First-principles data

| Compound | Symmetry | Theory | Result |
|---|---|---|---|
| Rb2LiAgThO4 | Cm | HSE06 hybrid DFT | unit cell volume (Z = 2) 322.2 Å³ |
| Ga2Cd4AgIr | R3m | DFT (PBEsol) | unit cell volume (hexagonal axes, Z = 3) 463.2 Å³; volume per atom 19.30 Å³ |
| Li2(HF)2(HF2)2·H2O | C2 | r²SCAN+rVV10 | unit cell volume 299.1 Å³; number of atoms in the cell 30; volume per atom 9.970 Å³ |
| SiAsSe | C2 | r²SCAN+rVV10 | unit cell volume 602.9 Å³; number of atoms in the cell 24 |
| GeN | Pnnm | HSE03 | unit cell volume (Z = 4) 118.0 Å³; volume per atom 14.75 Å³ |
| ScAg2Mg | Fm-3m | PET-OMAD-S (machine-learned potential) | unit cell volume (16 atoms) 294.5 Å³ |
| CaLaIrCu | Amm2 | vdW-DF-C09 | unit cell volume (8 atoms) 177.8 Å³ |
| CdI2-type vanadium diiodide | - | r2SCAN meta-GGA | unit cell volume 102.2 Å³; number of atoms in the cell 3 |
| LaLi3PSb | P3m1 | DFT (PBE) | unit cell volume (6 atoms) 122.8 Å³ |
| NpPbTl2S4 | P2/m | r²SCAN+rVV10 | unit cell volume (Z = 1) 217.4 Å³ |
| CdI2-type zirconium diselenide | - | rVV10 | unit cell volume 78.10 Å³; number of atoms in the cell 3 |
| Tl2MoBr5I | I4mm | SevenNet-l3i5 (machine-learned potential) | unit cell volume (Z = 2) 631.7 Å³ |
| Pt3K2Ge3 | Cmcm | r2SCAN meta-GGA | unit cell volume 763.5 Å³; number of formula units Z 4 |
| PbCdBr6 | R-3 | SevenNet-l3i5 (machine-learned potential) | unit cell volume (hexagonal axes) 773.3 Å³; number of formula units Z 3 |
| B2 RhTi | Pm-3m | MS2 | unit cell volume (Z = 1) 29.53 Å³ |
| CuPd2Pt3 | P-3m1 | MACE-MPA-0 (machine-learned potential) | unit cell volume 89.77 Å³; number of atoms in the cell 6 |